Simulation summary

formula; functional; remark; result
1L PdS2/Tl (0001) interface; r2SCAN+rVV10; -; "unrelaxed work of separation 0.524 J/m²; spacing 2.793 Å; work function of the contact 3.605 eV; change of vacuum level on adding the sheet 0.780 eV"
1L ZrS2/Au (110) interface; r2SCAN+rVV10; -; "unrelaxed work of separation 0.804 J/m²; spacing 2.35 Å; work function of the contact 5.00 eV"
1L WS2/Mo (110) interface; r2SCAN+rVV10; -; "unrelaxed work of separation 1.61 J/m²; spacing 2.38 Å; work function of the contact 4.70 eV; change of vacuum level on adding the sheet -0.172 eV"
1L MoSi2N4/Ti (11-20) interface; r2SCAN+rVV10; -; "unrelaxed work of separation 0.731 J/m²; spacing 2.43 Å; work function of the contact 3.33 eV; change of vacuum level on adding the sheet 0.0745 eV"
1L GeS/MoSi2 (110) interface; r2SCAN+rVV10; the sheet didn't stay whole; "unrelaxed work of separation 1.40 J/m²; spacing 2.49 Å; work function of the contact 4.15 eV; change of vacuum level on adding the sheet 0.101 eV"
1L PtS2/TaS2 interface; r2SCAN+rVV10; -; "unrelaxed work of separation 0.280 J/m²; spacing 3.242 Å; work function of the contact 6.132 eV; change of vacuum level on adding the sheet -0.176 eV"
1L Bi2Se3/Pd (111) interface; r2SCAN+rVV10; the sheet didn't stay whole; "unrelaxed work of separation 1.819 J/m²; spacing 2.119 Å; work function of the contact 5.328 eV; change of vacuum level on adding the sheet -0.293 eV"
1L α-In2Se3 (tetrahedral In down)/Pt (100) interface; r2SCAN+rVV10; the sheet didn't stay whole; "unrelaxed work of separation 2.947 J/m²; spacing 2.039 Å; work function of the contact 5.801 eV; change of vacuum level on adding the sheet -0.515 eV"
1L MoTe2/IrO2 (110) interface; r2SCAN+rVV10; -; "unrelaxed work of separation 0.557 J/m²; spacing 2.395 Å; work function of the contact 5.981 eV; change of vacuum level on adding the sheet -0.930 eV"
1L SnS2/Sb (0001) interface; r2SCAN+rVV10; -; "unrelaxed work of separation 0.265 J/m²; spacing 3.342 Å; work function of the contact 4.154 eV"
1L MoSe2/IrTe2 interface; r2SCAN+rVV10; -; "unrelaxed work of separation 0.343 J/m²; spacing 3.38 Å; work function of the contact 5.08 eV; change of vacuum level on adding the sheet -0.287 eV"
1L ZrS2/graphite interface; r2SCAN+rVV10; -; "unrelaxed work of separation 0.309 J/m²; spacing 3.36 Å; work function of the contact 4.35 eV; change of vacuum level on adding the sheet 0.963 eV"
1L WSe2/Zn (0001) interface; r2SCAN+rVV10; -; "unrelaxed work of separation 0.417 J/m²; spacing 3.30 Å; work function of the contact 4.29 eV; change of vacuum level on adding the sheet -0.0303 eV"
1L BiOBr/Nb (110) interface; r2SCAN+rVV10; -; "unrelaxed work of separation 0.700 J/m²; spacing 2.74 Å; work function of the contact 4.69 eV; change of vacuum level on adding the sheet -0.471 eV"
monolayer ZrS2 on Co(10-10); r2SCAN+rVV10; -; "unrelaxed work of separation 1.69 J/m²; spacing 1.62 Å; work function of the contact 4.80 eV; change of vacuum level on adding the sheet 0.349 eV"
monolayer SnO on Ca2N; r2SCAN+rVV10; the sheet didn't stay whole; "unrelaxed work of separation 1.548 J/m²; spacing 2.931 Å; work function of the contact 3.572 eV; change of vacuum level on adding the sheet 0.112 eV"
1L PtTe2/W (110) interface; r2SCAN+rVV10; the sheet didn't stay whole; "unrelaxed work of separation 2.00 J/m²; spacing 2.49 Å; work function of the contact 4.89 eV; change of vacuum level on adding the sheet -0.204 eV"
1L PbI2/NiAl (110) interface; r2SCAN+rVV10; -; "unrelaxed work of separation 0.237 J/m²; spacing 3.70 Å; work function of the contact 4.88 eV; change of vacuum level on adding the sheet -0.289 eV"
1L BiOI/VS2 interface; r2SCAN+rVV10; -; "unrelaxed work of separation 0.264 J/m²; spacing 3.38 Å; work function of the contact 5.67 eV"
1L HfSe2/NiSi2 (111) interface; r2SCAN+rVV10; -; "unrelaxed work of separation 0.602 J/m²; spacing 2.60 Å; work function of the contact 4.66 eV; change of vacuum level on adding the sheet 0.238 eV"
1L SnO/Pt (100) interface; r2SCAN+rVV10; -; "unrelaxed work of separation 2.916 J/m²; spacing 2.131 Å; work function of the contact 5.796 eV; change of vacuum level on adding the sheet -1.574 eV"
monolayer phosphorene on Re(0001); r2SCAN+rVV10; the sheet didn't stay whole; "unrelaxed work of separation 4.099 J/m²; spacing 2.058 Å; work function of the contact 5.112 eV; change of vacuum level on adding the sheet -0.689 eV"
1L ZrS3/1T-TaS2 interface; r2SCAN+rVV10; -; "unrelaxed work of separation 0.276 J/m²; spacing 3.285 Å; work function of the contact 5.198 eV"
monolayer WSi2N4 on graphite; r2SCAN+rVV10; -; "unrelaxed work of separation 0.365 J/m²; spacing 3.29 Å; work function of the contact 4.31 eV; change of vacuum level on adding the sheet 0.145 eV"
1L GaTe/W (110) interface; r2SCAN+rVV10; -; "unrelaxed work of separation 1.31 J/m²; spacing 2.58 Å; work function of the contact 4.93 eV; change of vacuum level on adding the sheet -0.688 eV"
1L TiS3/Re (10-10) interface; r2SCAN+rVV10; the sheet didn't stay whole; "unrelaxed work of separation 5.801 J/m²; spacing 1.759 Å; work function of the contact 4.842 eV; change of vacuum level on adding the sheet -0.019 eV"
monolayer ZrS2 on PdBi2; r2SCAN+rVV10; -; "unrelaxed work of separation 0.441 J/m²; spacing 3.171 Å; work function of the contact 3.810 eV; change of vacuum level on adding the sheet 1.459 eV"
monolayer ZrSe3 on Pb(110); r2SCAN+rVV10; the sheet didn't stay whole; "unrelaxed work of separation 0.862 J/m²; spacing 2.83 Å; work function of the contact 3.77 eV; change of vacuum level on adding the sheet 1.21 eV"
1L ZrSe3/TaC (100) interface; r2SCAN+rVV10; the sheet didn't stay whole; "unrelaxed work of separation 1.403 J/m²; spacing 2.877 Å; work function of the contact 3.632 eV; change of vacuum level on adding the sheet 1.352 eV"
monolayer Bi2Te3 on In(001); r2SCAN+rVV10; -; "unrelaxed work of separation 0.435 J/m²; spacing 3.10 Å; work function of the contact 3.98 eV; change of vacuum level on adding the sheet 0.270 eV"
1L GeSe/Pd (100) interface; r2SCAN+rVV10; the sheet didn't stay whole; "unrelaxed work of separation 3.083 J/m²; work function of the contact 5.175 eV; change of vacuum level on adding the sheet -0.971 eV"
1L BiOCl/TiS2 interface; r2SCAN+rVV10; -; "unrelaxed work of separation 0.220 J/m²; spacing 3.23 Å; work function of the contact 5.97 eV; change of vacuum level on adding the sheet -0.0686 eV"